Computed values

r2SCAN+rVV10 run on monoclinic C13H10CuN2O4 (P21) finished: in-plane hole mass = 34 m_e, hole density-of-states effective mass = 7.5 m_e, NV (300 K) = 5.1e+20 cm⁻³, energy separation to the next valence band of the same spin = 0.00 eV, E_VBM − E_VBM(opposite spin) = 0.15 eV
r2SCAN+U+rVV10 run on monoclinic CrI3 (C2/m) finished: in-plane hole mass = 1.6 m_e, hole density-of-states effective mass = 1.3 m_e, NV (300 K) = 3.6e+19 cm⁻³, energy separation to the next valence band of the same spin = 0.00 eV, E_VBM − E_VBM(opposite spin) = 0.16 eV
r2SCAN+U+rVV10 run on monoclinic BiCrO4 (P21/c) finished: in-plane hole mass = 2.7 m_e, hole density-of-states effective mass = 3.7 m_e, NV (300 K) = 1.8e+20 cm⁻³, energy separation to the next valence band of the same spin = 0.00 eV, E_VBM − E_VBM(opposite spin) = 1.56 eV